{"formula": "Pr2SiO4Te", "sg": "Pbcm, orthorhombic", "xc": "DFT-r2SCAN", "vibrational entropy (50 K) [J/(mol K)]": 18.4, "vibrational entropy (100 K) [J/(mol K)]": 59.2, "vibrational entropy (200 K) [J/(mol K)]": 131.2, "vibrational entropy (298 K) [J/(mol K)]": 188.0, "vibrational entropy (600 K) [J/(mol K)]": 307.2, "vibrational entropy (1000 K) [J/(mol K)]": 403.2}
{"formula": "Y2NiSnSe6", "sg": "P21/c, monoclinic", "xc": "PET-OMat, harmonic, at constant volume, on a structure that the potential relaxed and DFT didn't", "harmonic heat capacity at 298 K by a learned potential [J/(mol K)]": 241}
{"formula": "SrPtIn4", "sg": "Cmcm", "xc": "r²SCAN+rVV10, harmonic, at constant volume", "harmonic heat capacity at 298 K by r2SCAN [J/(mol K)]": 146.4}
{"formula": "HfRh6Sb", "sg": "P4/mmm, tetragonal", "xc": "DFT-r2SCAN", "energy above hull [meV/atom]": 4, "cohesive energy [eV/atom]": 5.72, "states at Fermi level [per eV per atom]": 0.56, "unenhanced Sommerfeld coefficient [mJ/(mol K²)]": 10.56, "density [g/cm³]": 12.64, "formation energy with spin-orbit coupling [eV/atom]": -0.523}
{"formula": "SrPd2Ge2", "sg": "I4/mmm, tetragonal", "xc": "DFT-r2SCAN", "energy above hull [meV/atom]": 0.0, "cohesive energy [eV/atom]": 4.28, "states at Fermi level [per eV per atom]": 0.53, "unenhanced Sommerfeld coefficient [mJ/(mol K²)]": 6.30, "density [g/cm³]": 7.44}
{"formula": "Y4ZnAl12", "sg": "Im-3m, cubic", "xc": "DFT-r2SCAN", "energy above hull [meV/atom]": 56, "cohesive energy [eV/atom]": 3.99, "states at Fermi level [per eV per atom]": 0.38, "unenhanced Sommerfeld coefficient [mJ/(mol K²)]": 15.3, "density [g/cm³]": 3.80}
{"formula": "Rh2PdPt", "sg": "P4mm, tetragonal", "xc": "DFT-r2SCAN", "energy above hull [meV/atom]": 25, "cohesive energy [eV/atom]": 5.17, "states at Fermi level [per eV per atom]": 1.50, "unenhanced Sommerfeld coefficient [mJ/(mol K²)]": 14.20, "density [g/cm³]": 14.61, "formation energy with spin-orbit coupling [eV/atom]": -0.001}
{"formula": "Ir3RhAl4", "sg": "P2/m, monoclinic", "xc": "PBEsol+DMFT", "electronic heat capacity coefficient γ [mJ/(mol K²)]": 9.384}